compound, symmetry, system, functional, remark, result
Sc2In4O9, P-3c1, "In vacancy, site 4d at 1/3 2/3 0.02", r2SCAN with HSE06 band edges, further charges may be stable, (2+/3+) triple donor level above the valence band 0.51 eV; (2+/3+) triple donor level below the conduction band 3.50 eV; (1+/2+) double donor level above the valence band 1.11 eV; (1+/2+) double donor level below the conduction band 2.89 eV; (3-/2-) triple acceptor level above the valence band 1.91 eV; (3-/2-) triple acceptor level below the conduction band 2.10 eV
Au2FeF8, #14, -, r2SCAN+U, "has imaginary modes; may be too low, without LO-TO splitting", maximum phonon frequency 566 1/cm
B2P2N2Br4Cl6, Cmce, -, r2SCAN+rVV10, -, B 2p orbital occupancy per atom 1.4; occupied B 2p band centre relative to the VBM -4.27 eV; P 3p orbital occupancy per atom 1.5; occupied P 3p band centre relative to the VBM -6.63 eV; N 2p orbital occupancy per atom 4.2; occupied N 2p band centre relative to the VBM -4.51 eV
RuNbTa, #42, -, DFT-r2SCAN, -, B_0 238 GPa
Lu2CuB4O10, P21/c, -, DFT-HSE06, -, calculated E_g 3.88 eV
ZnBaSiS4, #43, -, r2SCAN+rVV10 shifted to the HSE06 gap, -, refractive index n_a at 589 nm 2.23; refractive index along the b axis at 589 nm 2.16; refractive index n in the crystallographic c direction at λ = 589 nm 2.25
Cd2BiCsBr8, #12, -, r2SCAN+rVV10, -, energy above the hull (EAH) 82 meV/atom; cohesive energy of the solid 2.57 eV per atom; calculated density 4.65 g/cc; formation energy with SOC -1.054 eV per atom
Sb3AsSe6, P21/m, "sheet, 2 layers", HISS, -, calculated smallest valence-to-conduction band gap at the same k-point 1.081 eV